Computed values

GeN₂OSi in P2₁, No. 4 was studied in DFT (r2SCAN), where its heat of formation equals -1.24 eV per atom.

Within r2SCAN with HSE06 band edges, substitutional F on the O site in diboron trioxide-II (site 4a at 0 0.25 0.93, in the growth that favours it most) (remark: further charges may be stable) is found to have a midgap formation energy of 2.11 eV.